Calculated properties

With HSE06 hybrid DFT, we obtain for Rb3K2AgSb2 (No. 166) a calculated min. direct gap of 1.518 eV and a hole conductivity effective mass (directional harmonic mean) of 0.963 mₑ.
With HSE06 hybrid DFT, we obtain for Ge3Sn2S2Te3 (R3m) a calculated min. direct gap of 0.803 eV.
With HSEsol, we obtain for Al3NAs2 (No. 119) (at 4 GPa) a calculated min. direct gap of 1.044 eV.
Calculations on SrBi2O4 (No. 12) (+1% uniaxial strain along [001]) with r2SCAN+D3(BJ) yield a calculated min. direct gap of 3.214 eV.
Calculations on a (110)-cut slab of Na2LiCoH6 (about 7 Å thick) with HSE06 hybrid DFT yield a calculated min. direct gap of 3.967 eV.
Calculations on a two-dimensional (2D) nanosheet of Mg2Ga2S5 with r2SCAN+D4 yield a calculated min. direct gap of 1.976 eV.
With DFT (PBEsol), we obtain for beta-aluminum titanate (+2.4% biaxial strain in the (001) plane) a calculated min. direct gap of 3.128 eV.
With HSE06 hybrid DFT, we obtain for MgAg2GeTe4 (I-42m) a calculated min. direct gap of 0.816 eV.